Computed values

In experiments on CdSnP2 (I-42d), the refractive index is 3.1 (chalcopyrite, at 1600 nm). r2SCANh predicts that chalcopyrite CdSnP2 (space group I-42d) (remark: of the electrons alone, at long wavelengths) has a RI of 3.13 and a birefringence of 0.0375.

Experimentally, Al2Si2O7 (high-pressure phase) has a refractive index of 1.757 (at 589 nm, mean index, synthesised above about 100 kbar, possible OH content). r2SCAN, of the electrons alone, at long wavelengths gives Al2Si2O7 (space group C2/c) a RI of 1.648 and a birefringence of 0.013.

When KIO4 (I41/a) is measured, the refractive index is 1.6205 (tetragonal, at 589 nm). revPBE predicts that scheelite-type KIO4 (remark: of the electrons alone, at long wavelengths) has a RI of 1.55 and a birefringence of 0.0214.